DFT results

CdHg3S2TeSe in Amm2 by r2SCAN -> calculated density 7.015 g/cm³, avg. NN distance r_NN 2.620 angstrom, lattice parameter a 4.354 angstrom, b-axis length 8.705 angstrom, lattice constant c 12.30 angstrom, mean Te–neighbor distance (4 nearest neighbors) 2.786 angstrom
cubic AlTaO4 (aluminum tantalate) in F-43m by r2SCAN -> calculated density 3.191 g/cm³, avg. NN distance r_NN 1.760 angstrom, lattice parameter a 8.272 angstrom, ⟨d⟩ from the Al site to its 4 NNs 1.745 angstrom [experiment: AlTaO4 (alumotantite, Pbcn): density 7.47 g/cm³]
orthorhombic Tl2ZnTe2 in Ibam by r2SCAN+rVV10 -> calculated density 7.36 g/cm³, E_hull (compound itself excluded from the hull) 50 meV atom⁻¹, cohesive energy per atom 2.65 eV/atom
trigonal W2Si3P6Se in P3m1 by rev-vdW-DF2 -> calculated density 5.26 g/cm³, E_hull (compound itself excluded from the hull) 14 meV atom⁻¹
orthorhombic Zr2ZnIn3 in Cmmm by r2SCAN -> calculated density 7.85 g/cm³, E_hull (compound itself excluded from the hull) 3 meV atom⁻¹, cohesive energy per atom 3.73 eV/atom, density of states at the Fermi level 0.42 per eV per atom
monoclinic FeGe8As7Te20 in Cm by r2SCAN+rVV10 -> calculated density 6.28 g/cm³, E_hull (compound itself excluded from the hull) 41 meV atom⁻¹, cohesive energy per atom 3.03 eV/atom
tetragonal CaPt3P in P4mm by PBEsol -> calculated density 12.71 g/cm³, avg. NN distance r_NN 2.407 angstrom, lattice parameter a 3.982 angstrom, lattice constant c 5.408 angstrom, ⟨d⟩ from the Ca site to its 16 NNs 3.199 angstrom
tetragonal HfTaAu in P4/nmm by r2SCAN -> calculated density 16.34 g/cm³, E_hull (compound itself excluded from the hull) 36 meV atom⁻¹, cohesive energy per atom 6.27 eV/atom, density of states at the Fermi level 0.75 per eV per atom
cubic Mn2VAl in Fm-3m by r2SCAN -> calculated density 5.62 g/cm³, E_hull (compound itself excluded from the hull) -32 meV atom⁻¹, cohesive energy per atom 4.04 eV/atom, density of states at the Fermi level 0.42 per eV per atom
orthorhombic Ti3Ta6MoW2 in Immm by r2SCAN -> calculated density 13.65 g/cm³, avg. NN distance r_NN 2.736 angstrom, lattice parameter a 4.623 angstrom, b-axis length 9.127 angstrom, lattice constant c 9.758 angstrom, mean Mo–neighbor distance (8 nearest neighbors) 2.767 angstrom
amorphous Zr63Ti24Al13 by r2SCAN (remark: a learned potential made the glass) -> mass density (ρ) 5.76 g/cm³
ZrNbO4 in I41md by r2SCAN -> calculated density 5.54 g/cm³, cohesive energy per atom 7.09 eV/atom, density of states at the Fermi level 0.351 per eV per atom
orthorhombic Al2TaNbO8 in Immm by r2SCAN -> calculated density 6.113 g/cm³, avg. NN distance r_NN 1.939 angstrom, lattice parameter a 5.974 angstrom, b-axis length 6.380 angstrom, lattice constant c 6.497 angstrom, mean Nb–neighbor distance (6 nearest neighbors) 1.981 angstrom
rhombohedral LiSbO3 (lithium antimonate) in R-3 by rev-vdW-DF2 -> calculated density 5.10 g/cm³, E_hull (compound itself excluded from the hull) 24 meV atom⁻¹
NiRu3Co4 in C222 by r2SCAN -> calculated density 10.31 g/cm³, avg. NN distance r_NN 2.537 angstrom, lattice parameter a 5.115 angstrom, b-axis length 7.344 angstrom, lattice constant c 5.124 angstrom, ⟨d⟩ from the Ru site to its 12 NNs 2.574 angstrom
Mo4BS8Cl3 in P-6 by r2SCAN+rVV10 -> calculated density 3.73 g/cm³, E_hull (compound itself excluded from the hull) 16 meV atom⁻¹, cohesive energy per atom 4.70 eV/atom
Hf3TiC4 in Pm-3m by r2SCAN -> calculated density 10.95 g/cm³, E_hull (compound itself excluded from the hull) 47 meV atom⁻¹, cohesive energy per atom 7.79 eV/atom, density of states at the Fermi level 0.12 per eV per atom
orthorhombic TiGe in Cmcm by r2SCAN -> calculated density 6.26 g/cm³, E_hull (compound itself excluded from the hull) 39 meV atom⁻¹, cohesive energy per atom 4.91 eV/atom, density of states at the Fermi level 0.45 per eV per atom [experiment: TiGe (orthorhombic, Pmm2): density 5.86 g/cm³]
NiCoO3 in Fddd by r2SCAN+U -> calculated density 5.49 g/cm³, E_hull (compound itself excluded from the hull) 113 meV atom⁻¹
Sr2NiNbO6 in I4/m by r2SCAN -> calculated density 5.86 g/cm³, E_hull (compound itself excluded from the hull) 5 meV atom⁻¹, cohesive energy per atom 5.86 eV/atom, density of states at the Fermi level 0.10 per eV per atom
Sr2CaPbO in P4/mmm by r2SCAN -> calculated density 5.60 g/cm³, E_hull (compound itself excluded from the hull) 41 meV atom⁻¹, cohesive energy per atom 3.94 eV/atom, density of states at the Fermi level 0.01 per eV per atom
monoclinic In4Bi3 in P21/m by r2SCAN+rVV10 -> calculated density 8.91 g/cm³, cohesive energy per atom 2.61 eV/atom, density of states at the Fermi level 0.39 per eV per atom
pyrochlore Ho2Mn2O7 by r2SCAN+U -> calculated density 7.61 g/cm³, E_hull (compound itself excluded from the hull) -50 meV atom⁻¹
LaCuSe2 in P21/c by r2SCAN -> calculated density 6.40 g/cm³, E_hull (compound itself excluded from the hull) -17 meV atom⁻¹, cohesive energy per atom 4.76 eV/atom [experiment: density 6.65 g/cm³ (monoclinic, X-ray)]